Q: What does r2SCAN with spin-orbit coupling, self-consistent give for C14 WFe₂?
A: The magnetic anisotropy energy density K calculated self-consistently with r²SCAN is -4.54 MJ/m³ and the magnetocrystalline anisotropy energy per magnetic site in r2SCAN with self-consistent spin-orbit coupling is -0.548 meV.